First-principles data

crystal	space group	case	experiment	method	result
zincblende AlP	F-43m	-	smallest direct gap 3.6 eV (298 K, at zone centre)	HSE06	calculated least direct gap 4.17 eV
C11H11NO6	P-1	-	-	r²SCAN+rVV10	calculated least direct gap 2.99 eV
Eu2O2S	P-3m1	-	-	HSE06	calculated least direct gap 1.79 eV
CsLa(SeO4)2	P-3	-	-	HSE06	calculated least direct gap 6.22 eV; calculated band gap with spin-orbit coupling 6.20 eV
CuP2	P21/c	-	-	B3LYP	calculated least direct gap 2.08 eV
Ca9SiSb2N2	P-3m1	-	-	r2SCAN	calculated least direct gap 0.69 eV
SrCuS2O6	P21	-	-	HSE06	calculated least direct gap 1.59 eV; density 3.71 g/cm³
Rb2MgHfO2F4	P4/mmm	-	-	r2SCAN	calculated least direct gap 4.70 eV
Ac2SF4	R-3m	-	-	HSE06	calculated least direct gap 5.29 eV; calculated band gap with spin-orbit coupling 5.19 eV; calculated least direct gap with spin-orbit coupling 5.19 eV
C12H12CuN2O7S	P-1	-	-	HSE06	calculated least direct gap 3.51 eV
BaB2S4	Cc	-	-	HSE06	calculated least direct gap 3.69 eV; calculated band gap with spin-orbit coupling 3.59 eV
BaMn2As2	I4/mmm	structure from r2SCAN relaxation	-	LC-ωPBE	calculated least direct gap 5.42 eV
C12H12Cl2CuN8O8	C2/m	-	-	HSE06	calculated least direct gap 2.91 eV
NaMoO2	P-1	-	-	HSE06	calculated least direct gap 1.95 eV
RbTl(SH)2	I4/m	-	-	HSE06	calculated least direct gap 2.79 eV; calculated band gap with spin-orbit coupling 2.54 eV; calculated least direct gap with spin-orbit coupling 2.54 eV
ZnBeF4	I41/amd	-	-	PBE0	calculated least direct gap 8.95 eV; density 4.15 g/cm³
TlCuNpTe3	Cmcm	-	-	HSE06	calculated least direct gap 1.29 eV
C11H8N3NiS4	P-1	-	-	HSE06	calculated least direct gap 1.68 eV
BaCoPuO6	P-31c	-	-	HSE06	calculated least direct gap 2.52 eV
FeOCl	Pmmn	-	-	BEEF-vdW	calculated least direct gap 0.64 eV
SrZnHf2N4	Cmcm	-	-	HSE06	calculated least direct gap 1.81 eV; calculated band gap with spin-orbit coupling 1.57 eV; calculated least direct gap with spin-orbit coupling 1.82 eV
Ba5Bi2O9(O2)	C2	-	-	r2SCAN	calculated least direct gap 1.62 eV; calculated band gap with spin-orbit coupling 1.65 eV
TlAg2AsCl6	R3	-	-	r²SCAN+rVV10	calculated least direct gap 2.75 eV; calculated band gap with spin-orbit coupling 2.60 eV
IrSbXeF12	Cc	-	-	HSE06	calculated least direct gap 2.28 eV